NaSeO2F (space group P21/m) by PBEsol => m_e* 1.67 m_0
Al3MgY5 (space group P63/mcm, #193) by r2SCAN => ρλ along the worst axis 35.4 ×10⁻¹⁶ Ω m²
Sr2Mg2GaSn (space group P21/m) by r2SCAN => atomic volume 29.1 Å³/atom
AgAu5 (space group Cmmm, #65), (0 1 0) slab, 12.4 Å thick film by HSE06 => DOS within ~0.2 eV of E_F 0.252 states/eV per atom
Cd2Si2As3P (space group C2), (101) surface, ending in As over Cd2Si2AsP, from the bulk band edges by r2SCAN => surface ionization energy 5.34 eV
HgSb2O6 (space group P-31m), neutral O vacancy by r2SCAN => change in total cell magnetization due to one vacancy 0.00 μB
ordered Mg0.2Cd0.8Se (space group I-4, #82) by r2SCAN+SOC => Seebeck coefficient S (undoped, DOS scattering, 900 K) -765 μV/K
In3Au2Pd (space group Cmmm, #65) by r2SCAN => DOS(E_F) (with SOC) 0.28 per eV per atom